{"compound": "Ca5Ni9P7", "space_group": "P-6", "method": "r2SCAN", "Ca 3d contribution to N(EF) in states per eV per Ca atom": 0.20, "Ni 3d contribution to N(EF) in states per eV per Ni atom": 0.82, "P 3p contribution to N(EF) in states per eV per P atom": 0.46}
{"compound": "YMnGa", "space_group": "Pnma", "method": "r2SCAN", "Y 4d contribution to N(EF) in states per eV per Y atom": 0.40, "Mn 3d contribution to N(EF) in states per eV per Mn atom": 0.26, "Ga 4s contribution to N(EF) in states per eV per Ga atom": 0.007, "Ga 4p contribution to N(EF) in states per eV per Ga atom": 0.18}
{"compound": "ScCo4In", "space_group": "F-43m", "method": "r2SCAN", "Sc 3d contribution to N(EF) in states per eV per Sc atom": 0.39, "Co 3d contribution to N(EF) in states per eV per Co atom": 1.29, "In 5s contribution to N(EF) in states per eV per In atom": 0.015, "In 5p contribution to N(EF) in states per eV per In atom": 0.44}
{"compound": "NiCo2MnTe6", "space_group": "R3", "method": "r2SCAN", "Ni 3d contribution to N(EF) in states per eV per Ni atom": 0.28, "Co 3d contribution to N(EF) in states per eV per Co atom": 0.39, "Mn 3d contribution to N(EF) in states per eV per Mn atom": 0.22, "Te 5s contribution to N(EF) in states per eV per Te atom": 0.017, "Te 5p contribution to N(EF) in states per eV per Te atom": 0.36}